Computed values

SnGeSiN4 [No. 6] / PET-OMAD-S+D3(BJ) (machine-learned potential) / volume of the conventional unit cell (14 atoms): 177.9 Å³
Ge2Si [No. 44] / GFN1-xTB (tight binding) / unit-cell volume: 282.4 Å³ / number of atoms in the cell: 12 / volume per atom: 23.53 Å³
Ti4GeC2S [No. 187] / rev-vdW-DF2 / unit cell volume (8 atoms): 103.3 Å³
SiGe [No. 156] / r2SCANh / volume of the unit cell: 169.5 Å³ / number of formula units Z: 4 / volume per atom: 21.18 Å³